Calculated properties

| Crystal | Symmetry | Functional | Remark | Result |
|---|---|---|---|---|
| NaSrVF6 | P2_12_12_1, orthorhombic | r2SCAN+U | the magnetic order is undecided | net moment per formula unit 2.00 μB |
| Sc5O2 | C2/m | r²SCAN | - | total spin moment per formula unit 0.00 μB |
| NaGeB3 | Pnnm, orthorhombic | r²SCAN | - | magnetic moment 0.00 μB/formula unit |
| Mg2TiCd | P4/mmm | r2SCAN+SOC | not the ground state | magnetic moment per formula unit 1.85 μB |
| lithium aluminum disulfide | Pna2_1, orthorhombic | r2SCAN+rVV10 | - | magnetic moment per formula unit 0.00 μB |
| LaIr2SnGe | P4/nmm, tetragonal | r²SCAN | - | magnetic moment per formula unit 0.00 μB |
| YbBeSi | P4/nmm, tetragonal | BEEF-vdW | - | magnetic moment per formula unit 0.00 μB |
| Ba2LaO3 | Immm, orthorhombic | r²SCAN | - | M_tot 0.00 μB per formula unit |
| trirutile-type magnesium bismuthate | - | HSE | - | net magnetic moment 0.00 μB per formula unit |
| MnNi | P4/mmm, tetragonal | BLYP | in its own antiferromagnetic order | total magnetization per formula unit 0.00 Bohr magnetons |
| γ-gallium selenide | R3m, rhombohedral | vdW-DF3-opt2 | - | M_tot 0.00 μB per formula unit |
| RbK4Cl5 | I4/m | r2SCAN+rVV10 | - | net magnetic moment 0.00 μB per formula unit |
| Sc7N | P6_3/mmc, hexagonal | r²SCAN | the magnetic order is undecided | total spin moment 0.00 μB/formula unit |
| PtAu2MoO6 | C2, monoclinic | r²SCAN | - | total magnetic moment 0.00 μB/formula unit |
| SrPuRuO6 | P-31c, trigonal | r2SCAN+U | - | total spin moment 0.00 μB/formula unit |
| CaRh6SiAs3 | P-6m2 | r²SCAN | - | magnetic moment per formula unit 0.00 μB |
| inverse Heusler Fe2CoGa | - | r²SCAN | - | net moment per formula unit 6.42 μB |
| LaAl | Pm-3m | r²SCAN | - | magnetic moment 0.00 μB/formula unit |
| LiSAF | F-43m, cubic | r2SCAN0 | - | total spin moment 0.00 μB/formula unit |
| Na8Au2Te5Br2Cl28 | P-1, triclinic | r2SCAN+rVV10 | - | total magnetic moment 0.00 μB per formula unit |
| KNbS2 | R3m, rhombohedral | r2SCAN+rVV10 | - | net moment 0.00 μB/formula unit |
| Y12Ru6Bi | Im-3, cubic | r²SCAN | - | total spin moment 1.63 μB/formula unit |
| HSi2O3F3 | P3, trigonal | r²SCAN | - | magnetic moment per formula unit 0.00 μB |
| Sr2CoZnO2Se2 | P3m1, trigonal | HSE | not the ground state | magnetic moment 3.00 μB per formula unit |